Simulation summary

r²SCAN+U gives Ni1 O6 Pt2 in P-31m a modulus of elasticity in shear of 72.4 GPa, an elastic modulus (E) of 190 GPa, a transverse contraction ratio of 0.31, a mass per unit volume of 9.40 g/cc, a K of 157 GPa and a universal elastic anisotropy (AU) of 0.81.
r²SCAN+rVV10 gives C16H6F10N2 in P-1 a modulus of elasticity in shear of 6.1 GPa, an elastic modulus (E) of 16.0 GPa, a transverse contraction ratio of 0.32, a mass per unit volume of 1.96 g/cc, a K of 13.4 GPa and a universal elastic anisotropy (AU) of 2.6.
r2SCAN meta-GGA gives Cr1 Ir2 Mg1 in P4/mmm a modulus of elasticity in shear of 109 GPa, an elastic modulus (E) of 276 GPa, a transverse contraction ratio of 0.26, a mass per unit volume of 13.5 g/cc, a K of 193 GPa and a universal elastic anisotropy (AU) of 0.81.
r2SCAN meta-GGA predicts that Ca1 Mg15 in P-6m2 has a modulus of elasticity in shear of 18.7 GPa, an elastic modulus (E) of 48.0 GPa, a transverse contraction ratio of 0.28, a mass per unit volume of 1.77 g/cc, a K of 37.0 GPa and a universal elastic anisotropy (AU) of 0.35.
r2SCAN meta-GGA gives Sc6C2O in C2/m a modulus of elasticity in shear of 57.6 GPa, an elastic modulus (E) of 144 GPa, a transverse contraction ratio of 0.25, a mass per unit volume of 3.41 g/cc, a K of 93.6 GPa and a universal elastic anisotropy (AU) of 1.4.
r2SCAN meta-GGA gives Ag1 Pd5 S1 in P4/mmm a modulus of elasticity in shear of 40.6 GPa, an elastic modulus (E) of 112 GPa, a transverse contraction ratio of 0.38, a mass per unit volume of 10.3 g/cc, a K of 155 GPa and a universal elastic anisotropy (AU) of 1.1.
r2SCAN meta-GGA predicts that TiAl2Ge in I4/mmm has a modulus of elasticity in shear of 81.3 GPa, an elastic modulus (E) of 199 GPa, a transverse contraction ratio of 0.22, a mass per unit volume of 4.67 g/cc, a K of 118 GPa and a universal elastic anisotropy (AU) of 0.39.
r²SCAN+rVV10 predicts that CH5NTeZn in Pbca has a modulus of elasticity in shear of 8.2 GPa, an elastic modulus (E) of 21.2 GPa, a transverse contraction ratio of 0.29, a mass per unit volume of 3.40 g/cc, a K of 14.4 GPa and a universal elastic anisotropy (AU) of 3.2.
r2SCAN meta-GGA predicts that phosphorus pentabromide in F-43m has a modulus of elasticity in shear of 1 GPa and an elastic modulus (E) of 2 GPa.
r²SCAN+U+rVV10 gives TlTiSbO6 in P312 a modulus of elasticity in shear of 60 GPa and an elastic modulus (E) of 161 GPa.
r2SCAN meta-GGA predicts that Pd3 Pt3 Zn2 in Pmmm has a modulus of elasticity in shear of 48.3 GPa, an elastic modulus (E) of 134 GPa, a transverse contraction ratio of 0.39, a mass per unit volume of 14.7 g/cc, a K of 201 GPa and a universal elastic anisotropy (AU) of 1.1.
r2SCAN meta-GGA gives Al1 Pt2 Y2 in C2/c a modulus of elasticity in shear of 41.4 GPa, an elastic modulus (E) of 111 GPa, a transverse contraction ratio of 0.34, a mass per unit volume of 9.51 g/cc, a K of 115 GPa and a universal elastic anisotropy (AU) of 0.53.